DFT results

| crystal | space group | theory | result |
|---|---|---|---|
| Mg2Zn4Ga3 | P-1 | DFT-r2SCAN | mean Bader charge (Mg) 1.58 e; mean Bader charge (Zn) -0.37 e; mean Bader charge (Ga) -0.56 e |
| Zn$_{4}$IrNi$_{15}$ | P4/mmm | DFT-r2SCAN | mean Bader charge (Ni) -0.05 e; mean Bader charge (Ir) -0.50 e; mean Bader charge (Zn) 0.31 e |